Calculated properties

ZrAgSn (I4mm, #107)
functional: MACE-MPA-0 (machine-learned potential)
volume of the unit cell: 127.1 Å³
number of formula units Z: 2

La2Zr2Se7 (Fd-3m, #227)
functional: SevenNet-l3i5 (machine-learned potential)
volume of the unit cell (88 atoms): 2548 Å³
volume per atom: 28.95 Å³

Ba3MgPa2O9 (Cm, #8)
functional: r²SCAN
volume of the unit cell (30 atoms): 480.3 Å³

GeS2 (P21/m)
functional: r²SCAN+rVV10
volume of the unit cell: 1728 Å³
number of formula units Z: 26

Hg2Cd3Se3Te2 (Cm)
functional: Stillinger-Weber (force field)
volume of the unit cell: 603.0 Å³
number of formula units Z: 2

MgSn5O6 (Pm)
functional: PBE+D3(BJ)
volume of the unit cell: 209.5 Å³
number of formula units Z: 1

half-Heusler TiCoSn
functional: r²SCAN
volume of the unit cell: 209.0 Å³
number of atoms in the cell: 12

CuBSeS (Cc, #9)
functional: r²SCAN
volume of the unit cell: 246.7 Å³
number of atoms in the cell: 16